Simulation summary

| Compound | Symmetry | System | Method | Remark | Result |
|---|---|---|---|---|---|
| KEuPSe₄ | P2₁/m | - | RPBE | - | E_f -0.95 eV per atom |
| intermetallic MnNi₅ | Cmmm | - | MEAM (force field) | - | lowest zone-centre optic mode frequency (negative when imaginary) 181.3 cm⁻¹ |
| Ti2Rh2Zn3 | C2/m | - | r²SCAN | - | mean Bader effective charge Q_B of Ti 1.43 e; mean Bader effective charge Q_B of Rh -1.32 e; mean Bader effective charge Q_B of Zn -0.07 e |
| InTiSe2 | R-3m | - | r²SCAN | - | spectral width of the hyperbolic regime 0.20 eV; average imaginary part of the interband relative permittivity (800–2500 nm) 22 |
| CuGa2(SeO3)4 | P21/c | - | r2SCAN+U+rVV10 | - | energy barrier for interlayer sliding 6.90 meV/Å^2 |
| intermetallic Sc₄PdGa₃ | Pmm2 | - | r²SCAN | - | C_abs/V of a small sphere in water (400–700 nm) 21 μm²/μm³; C_abs/V of a small sphere in water (700–1350 nm) 5.7 μm²/μm³ |
| AlB₄As₅ | R3m | - | r²SCAN | - | E_f -0.06 eV per atom |
| SrLaAsSe | R3m | Pr dopant on a La site, under the most favorable growth conditions for the defect | r2SCAN+rVV10 with HSE06 band edges | - | formation energy in the 0 charge state with the Fermi level at the valence band maximum 0.10 eV |
| intermetallic Ti₃AlCo₄ | Im3̄m | - | r²SCAN | - | average volume per atom 12.8 Å³/atom |
| hcp Hf | P63/mmc | - | r²SCAN | - | thermal pressure coefficient along the a axis at 300 K 2.0 MPa/K; temperature derivative of thermal pressure in the b direction at 300 K 2.0 MPa/K; thermal pressure coefficient along the c axis at 300 K 2.3 MPa/K |
| silver gold fluoride AgAuF₄ | I4/mcm | - | r²SCAN | - | highest phonon frequency ω_max 600 cm⁻¹; highest long-wavelength LO phonon frequency ω_LO 592 cm⁻¹; first moment of the normalized phonon density of states 231 cm⁻¹; T_D derived from the average phonon frequency 442 K; width of the widest forbidden frequency range between phonon bands 249 cm⁻¹; E_ZPE 42.9 meV per atom |
| ScSe2 | C2/m | - | r2SCAN + SOC | The undoped crystal's own electrons and holes change the coefficient by 10 μV/K or more up to 10¹⁹ per cm³ at 600 K and up to 10¹⁹ at 900 K, and the second set's often at heavier doping and lower temperature too. Those values hang on the gap, and on giving electrons and holes the same relaxation time. r2SCAN usually makes a gap too narrow. HSE06 gives these bands a gap of 0.87 eV | σ/τ (no doping, third principal direction, T = 300 K) 0.00033 ×10¹⁸ per Ω m s; σ/τ (no doping, third principal direction, T = 600 K) 0.042 ×10¹⁸ per Ω m s; σ/τ (no doping, third principal direction, T = 900 K) 0.30 ×10¹⁸ per Ω m s |
| niobium selenide Nb₂Se₉ | P1̄ | - | r2SCAN+rVV10 | - | average volume per atom 26.0 Å³/atom |
| LiHfPtAl | F-43m | pair: Al Hf | PET-MAD scaled to r2SCAN, in a cluster expansion on structures that the potential relaxed and DFT didn't | - | fractional antisite occupancy at 1000 K from a cluster expansion fitted to a machine-learning interatomic potential and scaled to DFT 0.0 %; energy of ordering from an MLFF-trained cluster expansion scaled to density functional theory 196 meV per atom |
| theta-Al₂O₃ | - | defect pair of a Hf dopant on an Al site and a Hf dopant on an Al site | r²SCAN | the host may rearrange around Hf_Al–Hf_Al(-2) | binding energy of the complex (Hf_{Al}⁻ + Hf_{Al}⁻ → (Hf_{Al}–Hf_{Al})²⁻, positive if bound) 0.77 eV |
| Hg4Se3S | Amm2 | at 2 GPa | r²SCAN | - | average volume per atom 28.9 Å³/atom |